Simulation summary

At the DFT (r2SCAN) level, Y3Pt2HgIn3 in P-62m shows a net magnetic moment of 0.00 μB/formula unit.
According to DFT (r2SCAN), Y₅Ge₃ in P6₃/mcm, hexagonal (remark: the magnetic order is undecided) has a magnetic moment of 0.2 μB per formula unit.
According to DFT (r2SCAN), Ba4InSbO8 in Cmmm has a magnetic moment of 0.00 μB/formula unit.
At the DFT (r2SCAN) level, Co₂Ti₂SiGe in P6̄m2, hexagonal (remark: another spin order may be lower) shows a total spin moment of 5.17 μB/formula unit.
At the r2SCAN+rVV10 level, Rh3TlB2 in R-3m shows a total magnetic moment per formula unit of 0.00 μB.
According to DFT-PBEsol, CdFeC2O6 in R-3 (remark: another spin order may be lower) has a total spin moment of 4.0 μB per formula unit.
At the HSEsol level, BaLaAlHfO6 in F-43m shows a total spin moment of 0.00 μB per formula unit.
According to DFT-PBE, AgHgInI₆ in C2, monoclinic has a total magnetic moment of 0.00 μB per formula unit.
According to DFT (r2SCAN), SrPbGeSe4 in Ama2 has a net moment of 0.00 μB/formula unit.
At the hybrid DFT (HSE06) level, MnCo₂Ge in I4/mmm, tetragonal (remark: another spin order may be lower) shows a net magnetic moment of 5.50 μB/formula unit.
At the DFT (r2SCAN) level, Mn2CrSO7 in P21 (remark: another spin order may be lower) shows a total spin moment of 5.00 μB per formula unit.
At the PBE+U level, CsCr2F6 in C2/m shows a magnetic moment of 7.00 μB/formula unit.
At the r2SCAN+U level, LiMn₂O₃ in P1, triclinic shows a total spin moment of 0.00 μB/formula unit.
At the DFT-PBE level, CaPtAl in Pnma, orthorhombic shows a net moment of 0.00 μB/formula unit.
According to DFT (r2SCAN), RhCuSi in Pnma, orthorhombic has a magnetic moment per formula unit of 0.00 μB.
At the DFT (r2SCAN) level, Mn₂SnOF₄ in Imm2, orthorhombic shows a net magnetic moment of 0.00 μB/formula unit.